compound & symmetry & theory & result \\
\hline
Cd3ZnS4 & P-43m & DFT (r2SCAN) & second-order elastic constant C11 80.1 GPa; second-order elastic constant C12 56.9 GPa; second-order elastic constant C44 29.7 GPa \\
SrCaCoF7 & Pnma & r2SCAN+U & second-order elastic constant C11 110 GPa; second-order elastic constant C12 25.2 GPa; second-order elastic constant C13 47.5 GPa; second-order elastic constant C22 143 GPa; second-order elastic constant C23 42.5 GPa; second-order elastic constant C33 135 GPa \\
Ti5IrGa2 & I4/mmm & DFT (r2SCAN) & second-order elastic constant C11 250 GPa; second-order elastic constant C12 98.8 GPa; second-order elastic constant C13 118 GPa; second-order elastic constant C33 188 GPa; second-order elastic constant C44 94.4 GPa; second-order elastic constant C66 54.4 GPa \\
Ti(SO4)2 & R3 & DFT (r2SCAN) & second-order elastic constant C15 -0.8 GPa \\